Simulation summary

| Formula | Symmetry | Theory | Result |
|---|---|---|---|
| SnGe$_{5}$Si$_{2}$ | Cmm2 | GFN1-xTB (tight binding) | unit cell volume 393.1 Å³; number of formula units Z 2; volume per atom 24.57 Å³ |
| Mn$_{2}$CaC$_{2}$ | I4/mmm | DFT (r2SCAN) | conventional cell volume 124.4 Å³; number of atoms in the cell 10; volume per atom 12.44 Å³ |
| Co$_{2}$Sr | Fd-3m | DFT (PBEsol) | volume of the conventional unit cell (24 atoms) 392.6 Å³ |
| Ba6ZrO8 | Fm-3m | rigid-ion Morse (force field) | unit cell volume (Z = 4) 1265 Å³; volume per atom 21.08 Å³ |
| RbLi3(NO3)4 | R32 | DFT (r2SCAN) | unit cell volume (hexagonal axes) 693.6 Å³; number of atoms in the cell 60 |
| Mg5Zr3 | I4/mmm | DFT (PBEsol) | unit cell volume 344.7 Å³; number of atoms in the cell 16; volume per atom 21.54 Å³ |
| hexagonal diamond Sn | P6$_{3}$/mmc | PET-OMAD-S (machine-learned potential) | cell volume V (4 atoms) 139.2 Å³ |
| Hg$_{2}$Cd$_{2}$MgSe$_{5}$ | C2 | DFT (r2SCAN) | volume of the conventional unit cell 1145 Å³; number of formula units Z 4; volume per atom 28.63 Å³ |